First-principles data

triclinic Cr9PdRb2S16 in P1, No. 1 by r²SCAN -> total magnetic moment 14.0 μB/formula unit
rhombohedral FeCuO3 in R-3, No. 148 by r2SCAN+U -> total magnetic moment 3.0 μB/formula unit
trigonal GaLuBr in P-3m1, No. 164 by r2SCAN+rVV10 -> total magnetic moment 0.00 μB/formula unit
trigonal Ti3C2N in P-3m1, No. 164 by r²SCAN -> total magnetic moment 0.00 μB/formula unit